Simulation summary

[r2SCAN+rVV10] cubic aluminum arsenide (110) on a cubic zinc gallate (110) substrate: work of separation = 1.59 J/m², shortest distance across = 1.80 Å, interface dipole = 0.08 eV
[HSE06 hybrid DFT] C15H16N2O3 (#2): theoretical least direct gap = 4.19 eV, theoretical band gap with spin-orbit coupling = 4.16 eV
[r2SCAN+rVV10] amorphous In62Al38 oxide (remark: a learned potential made the glass): electronic dielectric constant = 3.78, static dielectric constant = 13.6
[GW (G0W0@r2SCAN)] Ga2AlPSb2 (#44): theoretical smallest direct gap = 1.067 eV
[DFT (PBEsol)] Pd2B (Pnnm): density = 9.98 g/cm³, energy above competing phases = -14 meV/atom, states at Fermi level = 0.27 per eV per atom [experiment: density 9.93 g/cm³ (anti-CaCl2 type, calculated from lattice constants, X-ray)]
[r2SCAN+rVV10] Fm-3m Au(100) on Pm-3m CsPbCl3(100): shortest distance across = 2.85 Å, interface dipole = 0.576 eV
[r2SCAN meta-GGA] Nb10Co2Pt3 (#58) (remark: with spin-orbit coupling): energy above competing phases = 42 meV/atom
[r2SCAN+U+rVV10] RbPbMnBr5 (C2/c): distance to the next valence band of its spin = 0.24 eV